{"compound": "Ag2GeMgSe4", "space_group": "I-4, tetragonal", "method": "r2SCAN + SOC", "SO split-off energy [eV]": 0.21, "valence-band spin-splitting energy [meV]": 25, "k-linear spin-splitting coefficient of the valence band [eV Å]": 0.31, "spin-orbit-induced spin splitting in the conduction band [meV]": 0.00}
{"compound": "BaCaO6SbY", "space_group": "F-43m, cubic", "method": "r2SCAN + SOC", "SO split-off energy [eV]": 0.018, "valence-band spin-splitting energy [meV]": 0.00, "spin-orbit-induced spin splitting in the conduction band [meV]": 0.00}